DFT-PBEsol gives LaRuRh2B in P4/mmm, no. 123 a lowest optical phonon at the zone centre (negative if imaginary) of 91.75 cm⁻¹, a resistivity from phonons at 300 K (in the basal plane) of 20.43 μΩ cm, a resistivity from phonons at 300 K (along c) of 16.55 μΩ cm, an electron-phonon coupling constant λ of 0.380 and an electrons' mean free path at 300 K of 8.640 nm.